Computed values

With PBEsol, we obtain for InGaAl10As12 (Amm2) a unit cell volume (48 atoms) of 1114 Å³.
With HSEsol, we obtain for rocksalt SnSe (Fm-3m) a cell volume (Z = 4) of 209.4 Å³.
With r2SCAN, we obtain for Cs2WO4 (P-3m1) a cell volume (14 atoms) of 335.7 Å³ and a volume per atom of 23.98 Å³.
With r²SCAN+rVV10, we obtain for YRuGaSb3 (I4/mmm) a cell volume V (24 atoms) of 548.9 Å³ and a volume per atom of 22.87 Å³.